Computed values

r²SCAN+rVV10 shifted to the HSE06 gap predicts that Ag1 K1 Se3 Zr1 (space group P21/m, no. 11) has a theoretical onset–gap separation (E_onset − E_gap) of 0.49 eV, an energy at which direct absorption first reaches 10 per micrometre of 2.53 eV, a direct absorption coefficient at 589 nm of 5.7 per μm and a maximum theoretical PV efficiency for a 0.5-micrometer-thick absorber (direct absorption only) of 19.5 %.

r²SCAN+U shifted to the HSE06 gap predicts that Cs1 Fe1 Lu1 O3 (space group Cmcm, no. 63) has a theoretical onset–gap separation (E_onset − E_gap) of 0.25 eV, an energy at which direct absorption first reaches 10 per micrometre of 3.87 eV, a direct absorption coefficient at 589 nm of 0.00 per μm and a maximum theoretical PV efficiency for a 0.5-micrometer-thick absorber (direct absorption only) of 6.6 %.

r²SCAN+rVV10 shifted to the HSE06 gap gives Bi3 O2 S3 (space group I4/mmm, no. 139) a theoretical onset–gap separation (E_onset − E_gap) of 0.55 eV, an energy at which direct absorption first reaches 10 per micrometre of 1.88 eV, a direct absorption coefficient at 589 nm of 18 per μm and a maximum theoretical PV efficiency for a 0.5-micrometer-thick absorber (direct absorption only) of 17.9 %.

r²SCAN+U shifted to the HSE06 gap predicts that RbMn3FeO8 (space group Cm) has a theoretical onset–gap separation (E_onset − E_gap) of 0.25 eV, an energy at which direct absorption first reaches 10 per micrometre of 3.30 eV, a direct absorption coefficient at 589 nm of 0.00 per μm and a maximum theoretical PV efficiency for a 0.5-micrometer-thick absorber (direct absorption only) of 5.6 %.

r²SCAN shifted to the HSE06 gap gives Ca2 Gd1 O6 Os1 (space group C2/m, no. 12) a theoretical onset–gap separation (E_onset − E_gap) of 0.52 eV, an energy at which direct absorption first reaches 10 per micrometre of 3.05 eV, a direct absorption coefficient at 589 nm of 0.00 per μm and a maximum theoretical PV efficiency for a 0.5-micrometer-thick absorber (direct absorption only) of 6.4 %.

r²SCAN shifted to the HSE06 gap gives SrGaSnH (space group P3m1) a theoretical onset–gap separation (E_onset − E_gap) of 0.36 eV, an energy at which direct absorption first reaches 10 per micrometre of 1.86 eV, a direct absorption coefficient at 589 nm of 18 per μm and a maximum theoretical PV efficiency for a 0.5-micrometer-thick absorber (direct absorption only) of 20.5 %.

r²SCAN shifted to the HSE06 gap predicts that CdZn3O4 (space group P3m1) has a theoretical onset–gap separation (E_onset − E_gap) of 0.01 eV, an energy at which direct absorption first reaches 10 per micrometre of 2.42 eV, a direct absorption coefficient at 589 nm of 7.4 per μm and a maximum theoretical PV efficiency for a 0.5-micrometer-thick absorber (direct absorption only) of 28.2 %.

r²SCAN shifted to the HSE06 gap gives Ca3C3Te (space group P-6m2) a theoretical onset–gap separation (E_onset − E_gap) of 1.09 eV, an energy at which direct absorption first reaches 10 per micrometre of 2.61 eV, a direct absorption coefficient at 589 nm of 0.00 per μm and a maximum theoretical PV efficiency for a 0.5-micrometer-thick absorber (direct absorption only) of 6.5 %.

r²SCAN shifted to the HSE06 gap gives Cd1 O2 Se2 Sr2 Zn1 (space group P3m1, no. 156) a theoretical onset–gap separation (E_onset − E_gap) of 0.05 eV, an energy at which direct absorption first reaches 10 per micrometre of 3.74 eV, a direct absorption coefficient at 589 nm of 0.00 per μm and a maximum theoretical PV efficiency for a 0.5-micrometer-thick absorber (direct absorption only) of 9.0 %.

r²SCAN+U+rVV10 shifted to the HSE06 gap gives Mn2VO9 (space group P21) a theoretical onset–gap separation (E_onset − E_gap) of 0.16 eV, an energy at which direct absorption first reaches 10 per micrometre of 2.25 eV, a direct absorption coefficient at 589 nm of 0.55 per μm and a maximum theoretical PV efficiency for a 0.5-micrometer-thick absorber (direct absorption only) of 17.3 %.

r²SCAN+rVV10 shifted to the HSE06 gap gives Am1 Cr1 O6 (space group C2, no. 5) a theoretical onset–gap separation (E_onset − E_gap) of 0.01 eV, an energy at which direct absorption first reaches 10 per micrometre of 3.23 eV, a direct absorption coefficient at 589 nm of 0.00 per μm and a maximum theoretical PV efficiency for a 0.5-micrometer-thick absorber (direct absorption only) of 11.7 %.

r²SCAN shifted to the HSE06 gap predicts that AgCu3S2 (space group Ibam) has a theoretical onset–gap separation (E_onset − E_gap) of 0.65 eV, an energy at which direct absorption first reaches 10 per micrometre of 2.98 eV, a direct absorption coefficient at 589 nm of 0.00 per μm and a maximum theoretical PV efficiency for a 0.5-micrometer-thick absorber (direct absorption only) of 10.0 %.

r²SCAN shifted to the HSE06 gap gives K2PbBi2O6 (space group C2/m) a theoretical onset–gap separation (E_onset − E_gap) of 0.60 eV, an energy at which direct absorption first reaches 10 per micrometre of 3.24 eV, a direct absorption coefficient at 589 nm of 0.00 per μm and a maximum theoretical PV efficiency for a 0.5-micrometer-thick absorber (direct absorption only) of 3.0 %.

r²SCAN+rVV10 shifted to the HSE06 gap predicts that C20H6F12O12S4 (space group P-1) has a theoretical onset–gap separation (E_onset − E_gap) of 0.00 eV, an energy at which direct absorption first reaches 10 per micrometre of 3.10 eV, a direct absorption coefficient at 589 nm of 0.00 per μm and a maximum theoretical PV efficiency for a 0.5-micrometer-thick absorber (direct absorption only) of 2.3 %.

r²SCAN+rVV10 shifted to the HSE06 gap predicts that Cs3 Er2 Ho1 Te6 (space group C2/m, no. 12) (remark: 4f levels left out) has a theoretical onset–gap separation (E_onset − E_gap) of 0.96 eV, an energy at which direct absorption first reaches 10 per micrometre of 2.95 eV, a direct absorption coefficient at 589 nm of 0.00 per μm and a maximum theoretical PV efficiency for a 0.5-micrometer-thick absorber (direct absorption only) of 4.0 %.

r²SCAN shifted to the HSE06 gap gives O8 Os1 Ra1 Sr2 (space group P2/m, no. 10) a theoretical onset–gap separation (E_onset − E_gap) of 0.13 eV, an energy at which direct absorption first reaches 10 per micrometre of 1.62 eV, a direct absorption coefficient at 589 nm of 7.8 per μm and a maximum theoretical PV efficiency for a 0.5-micrometer-thick absorber (direct absorption only) of 28.6 %.

r²SCAN+U+rVV10 shifted to the HSE06 gap gives Cl6 In1 K2 V1 (space group P-1, no. 2) a theoretical onset–gap separation (E_onset − E_gap) of 0.02 eV and an energy at which direct absorption first reaches 10 per micrometre of 1.88 eV.

r²SCAN shifted to the HSE06 gap predicts that Ag3 Cl2 F1 (space group I4/mmm, no. 139) has a theoretical onset–gap separation (E_onset − E_gap) of 2.11 eV, an energy at which direct absorption first reaches 10 per micrometre of 4.60 eV, a direct absorption coefficient at 589 nm of 0.00 per μm and a maximum theoretical PV efficiency for a 0.5-micrometer-thick absorber (direct absorption only) of 0.0 %.

r²SCAN+rVV10 shifted to the HSE06 gap gives Br6 Os1 Rb1 (space group R-3m, no. 166) a theoretical onset–gap separation (E_onset − E_gap) of 0.23 eV, an energy at which direct absorption first reaches 10 per micrometre of 1.81 eV, a direct absorption coefficient at 589 nm of 32 per μm and a maximum theoretical PV efficiency for a 0.5-micrometer-thick absorber (direct absorption only) of 25.6 %.

r²SCAN shifted to the HSE06 gap + spin-orbit coupling predicts that FrAcPo2 (space group R-3m) has a theoretical onset–gap separation (E_onset − E_gap) of 0.18 eV, an energy at which direct absorption first reaches 10 per micrometre of 2.06 eV, a direct absorption coefficient at 589 nm of 11 per μm and a maximum theoretical PV efficiency for a 0.5-micrometer-thick absorber (direct absorption only) of 26.1 %.

r²SCAN shifted to the HSE06 gap predicts that SrHfS3 (space group C2/m) has a theoretical onset–gap separation (E_onset − E_gap) of 0.53 eV, an energy at which direct absorption first reaches 10 per micrometre of 3.35 eV, a direct absorption coefficient at 589 nm of 0.29 per μm and a maximum theoretical PV efficiency for a 0.5-micrometer-thick absorber (direct absorption only) of 13.2 %.

r²SCAN+rVV10 shifted to the HSE06 gap gives Ra2Cu2NpSe5 (space group C2/m) a theoretical onset–gap separation (E_onset − E_gap) of 0.39 eV, an energy at which direct absorption first reaches 10 per micrometre of 1.72 eV, a direct absorption coefficient at 589 nm of 15 per μm and a maximum theoretical PV efficiency for a 0.5-micrometer-thick absorber (direct absorption only) of 21.8 %.

r²SCAN+rVV10 shifted to the HSE06 gap predicts that I4 Nb1 (space group Cmc21, no. 36) has a theoretical onset–gap separation (E_onset − E_gap) of 0.40 eV, an energy at which direct absorption first reaches 10 per micrometre of 1.78 eV, a direct absorption coefficient at 589 nm of 19 per μm and a maximum theoretical PV efficiency for a 0.5-micrometer-thick absorber (direct absorption only) of 22.1 %.

r²SCAN+rVV10 shifted to the HSE06 gap predicts that HoAgTe2 (space group P-421m) (remark: 4f levels left out) has a theoretical onset–gap separation (E_onset − E_gap) of 0.52 eV, an energy at which direct absorption first reaches 10 per micrometre of 2.55 eV, a direct absorption coefficient at 589 nm of 2.7 per μm and a maximum theoretical PV efficiency for a 0.5-micrometer-thick absorber (direct absorption only) of 19.1 %.